Computed values

Calculations on conduction-band electrons in Sb2OSe2 in C2/m with r2SCAN + spin-orbit coupling (remark: The undoped crystal's own electrons and holes change the coefficient by 10 μV/K or more up to 10¹⁸ per cm³ at 900 K, and the second set's often at heavier doping and lower temperature too. Those values hang on the gap, and on giving electrons and holes the same relaxation time. r2SCAN usually makes a gap too narrow. HSE06 gives these bands a gap of 1.35 eV) yield a Seebeck coefficient α for a doping density of 1e+18/cm³ at 900 K of -568 μV/K, a Seebeck coefficient α for a doping density of 1e+19/cm³ at 900 K of -440 μV/K, a Seebeck coefficient α for a doping density of 1e+20/cm³ at 900 K of -243 μV/K and a Seebeck coefficient α for a doping density of 1e+21/cm³ at 900 K of -49 μV/K.

With r2SCAN + spin-orbit coupling, we obtain for p-type conduction in CdRbBr3 in Pnma a Seebeck coefficient α for a doping density of 1e+18/cm³ at 900 K of 818 μV/K, a Seebeck coefficient α for a doping density of 1e+19/cm³ at 900 K of 620 μV/K, a Seebeck coefficient α for a doping density of 1e+20/cm³ at 900 K of 421 μV/K and a Seebeck coefficient α for a doping density of 1e+21/cm³ at 900 K of 224 μV/K.

With HSE06 + spin-orbit coupling, we obtain for p-type conduction in YSeS in Immm a Seebeck coefficient α for a doping density of 1e+18/cm³ at 900 K of 600 μV/K, a Seebeck coefficient α for a doping density of 1e+19/cm³ at 900 K of 521 μV/K, a Seebeck coefficient α for a doping density of 1e+20/cm³ at 900 K of 325 μV/K and a Seebeck coefficient α for a doping density of 1e+21/cm³ at 900 K of 136 μV/K.

Calculations on conduction-band electrons in SbAsTeSe2 in R3m with HSE06 + spin-orbit coupling yield a Seebeck coefficient α for a doping density of 1e+18/cm³ at 900 K of -83 μV/K, a Seebeck coefficient α for a doping density of 1e+19/cm³ at 900 K of -233 μV/K and a Seebeck coefficient α for a doping density of 1e+20/cm³ at 900 K of -167 μV/K.

Calculations on electrons in NaCdVO4 in Cmcm with r2SCAN + spin-orbit coupling yield a Seebeck coefficient α for a doping density of 1e+18/cm³ at 900 K of -852 μV/K, a Seebeck coefficient α for a doping density of 1e+19/cm³ at 900 K of -654 μV/K, a Seebeck coefficient α for a doping density of 1e+20/cm³ at 900 K of -456 μV/K and a Seebeck coefficient α for a doping density of 1e+21/cm³ at 900 K of -259 μV/K.

With r2SCAN + spin-orbit coupling, we obtain for conduction-band electrons in NbBaO2N in P4mm a Seebeck coefficient α for a doping density of 1e+18/cm³ at 900 K of -646 μV/K, a Seebeck coefficient α for a doping density of 1e+19/cm³ at 900 K of -448 μV/K, a Seebeck coefficient α for a doping density of 1e+20/cm³ at 900 K of -253 μV/K and a Seebeck coefficient α for a doping density of 1e+21/cm³ at 900 K of -76 μV/K.

Calculations on p-type conduction in Ca2BN2Cl in Pnma with r2SCAN + spin-orbit coupling yield a Seebeck coefficient α for a doping density of 1e+18/cm³ at 900 K of 824 μV/K, a Seebeck coefficient α for a doping density of 1e+19/cm³ at 900 K of 626 μV/K, a Seebeck coefficient α for a doping density of 1e+20/cm³ at 900 K of 427 μV/K and a Seebeck coefficient α for a doping density of 1e+21/cm³ at 900 K of 230 μV/K.

With r2SCAN + spin-orbit coupling, we obtain for conduction-band electrons in TaN in I41md (remark: The undoped crystal's own electrons and holes change the coefficient by 10 μV/K or more up to 10¹⁸ per cm³ at 600 K and up to 10¹⁹ at 900 K, and the second set's often at heavier doping and lower temperature too. Those values, of which some even have their sign reversed, hang on the gap, and on giving electrons and holes the same relaxation time. r2SCAN usually makes a gap too narrow. HSE06 gives these bands a gap of 0.75 eV) a Seebeck coefficient α for a doping density of 1e+18/cm³ at 900 K of 37 μV/K, a Seebeck coefficient α for a doping density of 1e+19/cm³ at 900 K of -375 μV/K, a Seebeck coefficient α for a doping density of 1e+20/cm³ at 900 K of -337 μV/K and a Seebeck coefficient α for a doping density of 1e+21/cm³ at 900 K of -175 μV/K.

With r2SCAN + spin-orbit coupling, we obtain for electrons in Ag3Bi3TiS8 in R-3m (remark: The undoped crystal's own electrons and holes change the coefficient by 10 μV/K or more up to 10¹⁹ per cm³ at 600 K and up to 10²⁰ at 900 K, and the second set's often at heavier doping and lower temperature too. Those values, of which some even have their sign reversed, hang on the gap, and on giving electrons and holes the same relaxation time. r2SCAN usually makes a gap too narrow. HSE06 gives these bands a gap of 0.89 eV) a Seebeck coefficient α for a doping density of 1e+18/cm³ at 900 K of 266 μV/K, a Seebeck coefficient α for a doping density of 1e+19/cm³ at 900 K of 211 μV/K, a Seebeck coefficient α for a doping density of 1e+20/cm³ at 900 K of -293 μV/K and a Seebeck coefficient α for a doping density of 1e+21/cm³ at 900 K of -223 μV/K.

Calculations on electrons in KY(BH4)4 in Cmcm with r2SCAN + spin-orbit coupling yield a Seebeck coefficient α for a doping density of 1e+18/cm³ at 900 K of -731 μV/K, a Seebeck coefficient α for a doping density of 1e+19/cm³ at 900 K of -533 μV/K, a Seebeck coefficient α for a doping density of 1e+20/cm³ at 900 K of -335 μV/K and a Seebeck coefficient α for a doping density of 1e+21/cm³ at 900 K of -141 μV/K.

Calculations on conduction-band electrons in zircon-type ZrSiO4 with HSE06 + spin-orbit coupling yield a Seebeck coefficient α for a doping density of 1e+18/cm³ at 900 K of -858 μV/K, a Seebeck coefficient α for a doping density of 1e+19/cm³ at 900 K of -660 μV/K, a Seebeck coefficient α for a doping density of 1e+20/cm³ at 900 K of -461 μV/K and a Seebeck coefficient α for a doping density of 1e+21/cm³ at 900 K of -262 μV/K.

Calculations on conduction-band electrons in Al5C3N in P63mc with r2SCAN + spin-orbit coupling (remark: The undoped crystal's own electrons and holes change the coefficient by 10 μV/K or more up to 10¹⁸ per cm³ at 900 K, and the second set's often at heavier doping and lower temperature too. Those values hang on the gap, and on giving electrons and holes the same relaxation time. r2SCAN usually makes a gap too narrow. HSE06 gives these bands a gap of 1.62 eV) yield a Seebeck coefficient α for a doping density of 1e+18/cm³ at 900 K of -616 μV/K, a Seebeck coefficient α for a doping density of 1e+19/cm³ at 900 K of -433 μV/K, a Seebeck coefficient α for a doping density of 1e+20/cm³ at 900 K of -241 μV/K and a Seebeck coefficient α for a doping density of 1e+21/cm³ at 900 K of -74 μV/K.

With r2SCAN + spin-orbit coupling, we obtain for p-type conduction in n = 3 Ruddlesden-Popper Ti3Ca4O10 (remark: The holes are so heavy that they may hop rather than move in bands, which the calculation assumes) a Seebeck coefficient α for a doping density of 1e+18/cm³ at 900 K of 869 μV/K, a Seebeck coefficient α for a doping density of 1e+19/cm³ at 900 K of 671 μV/K, a Seebeck coefficient α for a doping density of 1e+20/cm³ at 900 K of 472 μV/K and a Seebeck coefficient α for a doping density of 1e+21/cm³ at 900 K of 274 μV/K.

Calculations on conduction-band electrons in KN3H8 in C2221 with r2SCAN + spin-orbit coupling yield a Seebeck coefficient α for a doping density of 1e+18/cm³ at 900 K of -542 μV/K, a Seebeck coefficient α for a doping density of 1e+19/cm³ at 900 K of -345 μV/K and a Seebeck coefficient α for a doping density of 1e+20/cm³ at 900 K of -162 μV/K.

Calculations on conduction-band electrons in RhYSr3O6 in R-3c with r2SCAN + spin-orbit coupling (remark: The electrons are so heavy that they may hop rather than move in bands, which the calculation assumes) yield a Seebeck coefficient α for a doping density of 1e+18/cm³ at 900 K of -866 μV/K, a Seebeck coefficient α for a doping density of 1e+19/cm³ at 900 K of -668 μV/K, a Seebeck coefficient α for a doping density of 1e+20/cm³ at 900 K of -470 μV/K and a Seebeck coefficient α for a doping density of 1e+21/cm³ at 900 K of -270 μV/K.

Calculations on electrons in CaCuAsO4 in Imma with r2SCAN + spin-orbit coupling yield a Seebeck coefficient α for a doping density of 1e+18/cm³ at 900 K of -606 μV/K, a Seebeck coefficient α for a doping density of 1e+19/cm³ at 900 K of -408 μV/K, a Seebeck coefficient α for a doping density of 1e+20/cm³ at 900 K of -217 μV/K and a Seebeck coefficient α for a doping density of 1e+21/cm³ at 900 K of -72 μV/K.